DFT results

MgRhCu2 (P4/mmm) | GGA-PBEsol | conventional cell volume (Z = 1) 52.35 Å³ | volume per atom 13.09 Å³
orthorhombic DyFeO$_{3}$ | r2SCAN+D3 | conventional cell volume 221.4 Å³ | number of atoms in the cell 20